At the DFT (r2SCAN) level, tetragonal LaScIn in No. 129 shows a lattice constant a of 4.824 Å and a lattice constant c of 7.774 Å. At the PBEsol+DMFT level, trigonal RbMoSeO6 in No. 149 shows a largest lasting moment of a d shell in the paramagnet of 0.212 μB, a largest instantaneous moment of a d shell of 1.583 μB and a mass enhancement of the quasiparticles of 1.236. At the DFT (r2SCAN) level, monoclinic Na2ZnPH in No. 11 shows an energy above hull of 17 meV/atom, a cohesive energy of 2.30 eV/atom and a density of 2.81 g/cm³. At the DFT (r2SCAN) level, monoclinic Bi2ScAlO6 in No. 14 shows a volume of 11.9 Å³/atom. At the rVV10 level, triclinic NiO2F2 in No. 2 (remark: doubtful) shows a hole mass (harmonic mean over directions) of 4.250 m_e. According to HSE06 + spin-orbit coupling, Sr3AlSb3 in Cmce has a undoped conductivity over relaxation time (600 K) of 0.0011 ×10¹⁸ per Ω m s and a undoped conductivity over relaxation time (900 K) of 0.029 ×10¹⁸ per Ω m s. At the PBEsol+DMFT level, tetragonal Ga4Fe4N in No. 139 shows a largest lasting moment of a d shell in the paramagnet of 1.092 μB, a largest instantaneous moment of a d shell of 1.967 μB and a mass enhancement of the quasiparticles of 2.233. According to DFT (r2SCAN), Co2InGa in P4/mmm has an absorption of a small sphere in water (400 to 700 nm) of 16 μm²/μm³ and an absorption of a small sphere in water (700 to 1350 nm) of 5.8 μm²/μm³. At the DFT (r2SCAN) level, Ni2FeSbO6 in R3 shows a volume of 10.4 Å³/atom. According to DFT (r2SCAN), rhombohedral KYO2 in No. 166 has a mean electron effective mass of 0.70 m_e. According to DFT (r2SCAN), SrMg2Cu in Cmcm has a unscreened plasma energy of free electrons of 4.52 eV, a least unscreened plasma energy over polarisations of 3.60 eV, a lowest plasmon of 10.15 eV, a plasmonic quality −ε1/ε2 at 633 nm of 0.20, a sunlight absorbed by an opaque piece of 29 % and a daylight through a 10 nm film of 25 %. According to DFT (r2SCAN), Sr2GaAl7 in P-4m2 has an interband ε2 (0.5 eV) of 23, an interband ε2 (0.75 eV) of 23, an interband ε2 (1 eV) of 19, an interband ε2 (1.25 eV) of 18, an interband ε2 (1.5 eV) of 21 and an interband ε2 (2 eV) of 33. According to hybrid DFT (HSE06), tetragonal CsNa2SbSe4 in No. 121 (+1.6% uniaxial deformation along [100], cell otherwise fixed) has a mean distance to the nearest neighbour of 2.754 Å, a shortest distance from Se to its first shell of neighbours of 2.480 Å and a longest distance from Se to its first shell of neighbours of 2.480 Å. According to r2SCAN+rVV10 shifted to the HSE06 gap, tetragonal K3Cd2Cl7 in No. 139 has a refractive index at 589 nm (across c) of 1.71 and a refractive index at 589 nm (along c) of 1.72. At the DFT (r2SCAN) level, tetragonal LiNbWO6 in No. 113 (remark: signs depend on the cell's orientation) shows a piezoelectric strain coefficient (d14) of -45.6 pC/N and a piezoelectric strain coefficient (d36) of -0.9 pC/N. According to hybrid DFT (HSE06), monoclinic CMn2 in No. 12 (↑↓↑↓ spin order) (remark: doubtful: it includes the strain energy of another functional's geometry) has an energy relative to the parallel start of 34.95 meV per Mn atom. At the DFT (r2SCAN) level, trigonal LaPtCrO6 in No. 163 (remark: without LO-TO splitting) shows a highest zone-center phonon frequency of 676 cm-1. According to DFT (r2SCAN), rhombohedral LaAu3Ga7 in No. 167 has an electrons per atom (filled shells, Ga 4s) of 1.2, a band centre from the Fermi level (filled shells, Ga 4s) of -6.20 eV, an electrons per atom (filled shells, Ga 4p) of 2.1 and a band centre from the Fermi level (filled shells, Ga 4p) of -3.69 eV. At the r2SCAN+rVV10 level, P63/mmc Ti(10-11) on Ibam SiS2(010) shows a shortest distance across of 2.28 Å and an interface dipole of -0.700 eV. At the DSH level, RuO4 in C2/c (at 1 GPa) shows a calculated band gap of 5.36 eV. According to hybrid DFT (HSE06), Mg3ZnO4 in C2/m (+0.75% biaxial strain in the (100) plane) has a calculated smallest direct gap of 5.468 eV. According to hybrid DFT (HSE06), tetragonal NaAg2LuF8 in No. 97 has a sizes of the largest moments within atomic spheres (Ag) of 0.63 μB. According to DFT (r2SCAN), orthorhombic Y3ScSe4 in No. 65 has a states at the Fermi level per eV per atom of its element (Y 4d) of 0.75, a states at the Fermi level per eV per atom of its element (Sc 3d) of 1.28 and a states at the Fermi level per eV per atom of its element (Se 4p) of 0.075. At the DFT (r2SCAN) level, monoclinic Ag2In2GeSe6 in No. 9 shows a formation energy of -0.47 eV/atom.